* BiIn (space group Fm-3m): DFT (r2SCAN) unit cell volume (8 atoms) 245.3 Å³
* Ba3EuPa2O9 (space group C2): DFT (r2SCAN) unit cell volume (Z = 2) 524.1 Å³
* Cu2AgMg (space group I-4m2): DFT-PBEsol unit cell volume 113.8 Å³, number of atoms in the cell 8
* Ru2CaSi2 (space group I4/mmm): DFT-PBE unit cell volume (10 atoms) 171.1 Å³
* InNaTe2 (space group I4/mcm): r2SCAN+rVV10 unit cell volume (Z = 4) 493.4 Å³
* Be12Ti (space group I4/mmm): MS2 unit cell volume 220.5 Å³, number of formula units Z 2, volume per atom 8.480 Å³
* Al2Mg2Se5 (space group P-3m1): PET-OMAD-S+D3(BJ) (machine-learned potential) unit cell volume 197.9 Å³, number of atoms in the cell 9
* MgLa4Sr (space group P4/mmm): DFT-PBEsol unit cell volume (6 atoms) 211.2 Å³
* ordered Cd0.4Zn0.6Se0.6Te0.4 (space group R3m): DFT-PBEsol unit cell volume (hexagonal axes) 806.9 Å³, number of atoms in the cell 30
* TiGeO4 (space group Cmmm): MACE-MPA-0 (machine-learned potential) unit cell volume (Z = 2) 122.5 Å³
* L12 ScGa3 (space group Pm-3m): DFT (r2SCAN) unit cell volume (4 atoms) 67.83 Å³
* CoNbSi (space group F-43m): DFT (r2SCAN) unit cell volume (12 atoms) 175.2 Å³, volume per atom 14.60 Å³